{"compound": "GeₓZr₁₋ₓO₂ (x = 0.929)", "space_group": "P4₂/mnm", "system": "disordered solid solution", "method": "DFT-r2SCAN", "E_mix [meV/atom]": 27.9, "regular-solution interaction parameter [eV per shared site]": 1.260, "theoretical density [g/cm3]": 6.13, "V/V_Vegard − 1 [%]": 0.3}
{"compound": "Al₃RhC₃", "space_group": "R3̄m", "system": "disordered solid solution", "method": "DFT-r2SCAN", "remark": "The cell didn't keep the structure that is given, since its atoms moved up to 1.4 Å from their sites, so its values are those of a distorted form", "E_mix [meV/atom]": 175.2, "regular-solution interaction parameter [eV per shared site]": 1.635, "theoretical density [g/cm3]": 4.45, "V/V_Vegard − 1 [%]": 0.9}
{"compound": "ZnₓCr₁₋ₓTe (x = 0.933)", "space_group": "F4̄3m", "system": "disordered solid solution", "method": "r2SCAN+rVV10", "E_mix [meV/atom]": 12.3, "regular-solution interaction parameter [eV per shared site]": 0.395, "net spin magnetization [μ_B/atom]": 0.13, "theoretical density [g/cm3]": 5.65, "V/V_Vegard − 1 [%]": 0.0}
{"compound": "(YₓIn₁₋ₓ)₂O₃ (x = 0.25)", "space_group": "Ia3̄", "system": "disordered solid solution", "method": "DFT-r2SCAN", "E_mix [meV/atom]": 25.5, "regular-solution interaction parameter [eV per shared site]": 0.340, "theoretical density [g/cm3]": 6.48, "V/V_Vegard − 1 [%]": 0.2}
{"compound": "CaVₓRh₁₋ₓO₃ (x = 0.25)", "space_group": "Pnma", "system": "disordered solid solution", "method": "r2SCAN+U", "E_mix [meV/atom]": -21.9, "regular-solution interaction parameter [eV per shared site]": -0.583, "net spin magnetization [μ_B/atom]": 0.10, "theoretical density [g/cm3]": 5.31, "V/V_Vegard − 1 [%]": -0.1}
{"compound": "SrTiₓRu₁₋ₓO₃ (x = 0.5)", "space_group": "Pm3̄m", "system": "disordered solid solution", "method": "DFT-r2SCAN", "E_mix [meV/atom]": -24.1, "regular-solution interaction parameter [eV per shared site]": -0.483, "net spin magnetization [μ_B/atom]": 0.20, "theoretical density [g/cm3]": 5.82, "V/V_Vegard − 1 [%]": -0.6}
{"compound": "VRhO₃", "space_group": "R3̄c", "system": "disordered solid solution", "method": "r2SCAN+U", "E_mix [meV/atom]": 3.3, "regular-solution interaction parameter [eV per shared site]": 0.033, "theoretical density [g/cm3]": 6.48, "V/V_Vegard − 1 [%]": -0.1}
{"compound": "Ti₂.₂₅Ta₀.₇₅Ge", "space_group": "I4̄", "system": "disordered solid solution", "method": "DFT-r2SCAN", "E_mix [meV/atom]": -16.3, "regular-solution interaction parameter [eV per shared site]": -0.116, "net spin magnetization [μ_B/atom]": 0.00, "theoretical density [g/cm3]": 7.81, "V/V_Vegard − 1 [%]": -0.4}